LaMgSb3 (Pbcm)
functional: r2SCAN+rVV10
ρλ along the worst axis: 448 ×10⁻¹⁶ Ω m²

CaMg2Au2In2 (R-3m)
functional: r2SCAN meta-GGA
ρλ along the worst axis: 16.3 ×10⁻¹⁶ Ω m²